compound	space group	case	functional	remark	result
orthorhombic SrMg$_2$O$_3$	Immm	at 300 kelvin	r²SCAN	-	cubic force at classical thermal amplitudes (% of harmonic) 14; 100 × τ$_{4ph}$⁻¹/τ$_{total}$⁻¹ for heat-carrying modes 9; coherences' conductivity κ$_C$ as a percentage of total lattice thermal conductivity 3
Zn2SiSe4	I-42m	at 300 K	r²SCAN	-	phononic part of the thermal conductivity for heat flow along the crystallographic a axis 6.4 W/(m·K); κ$_{ph}$ ∥ b 6.4 W/(m·K); κ$_L$ along c 9.8 W/(m·K)
amorphous Zr83Si17 oxide	-	-	r2SCAN+rVV10	a learned potential made the glass	volumetric mass density 5.003 g/cm^3; Young's modulus 127.043 GPa; average coordination number of the cations 6.064; average bond length d$_{avg}$ 2.078 Å; ΔE$_f$ -3.537 eV atom⁻¹
Pnma IrGe(101) on P63/mmc InSe(0001)	-	-	r2SCAN+rVV10	-	shortest distance across the interface 2.56 Å; interface dipole 0.50 eV
orthorhombic Sr$_3$FeN$_3$	Cmcm	at 300 kelvin	r²SCAN	-	median free path of the heat carriers 31 nm; v$_{median}$ of heat-carrying phonons 2.4 km/s; median relaxation time of heat-carrying phonons 11 ps
orthorhombic Zr$_3$Zn$_2$Al$_3$	Cmcm	-	r²SCAN	-	occupation n_4d per Zr atom 3.2; occupied Zr 4d band centre relative to E$_F$ -1.50 eV; occupation n_3d per Zn atom 9.9; occupied Zn 3d band centre relative to E$_F$ -7.48 eV; occupation n_3p per Al atom 2.7; occupied Al 3p band centre relative to E$_F$ -2.52 eV
tetragonal LaZr$_8$	I4/mmm	-	r²SCAN	-	average QTAIM atomic volume of La 26.7 Å³; average QTAIM atomic volume of Zr 24.0 Å³
rhombohedral Na$_4$HgP$_2$	R-3m	-	r2SCAN+rVV10	-	convex hull distance ΔE$_{hull}$ 0.0 meV atom⁻¹; cohesive energy 2.22 eV atom⁻¹; ρ$_{calc}$ 3.27 g/cm^3; formation energy per atom including spin-orbit coupling -0.462 eV atom⁻¹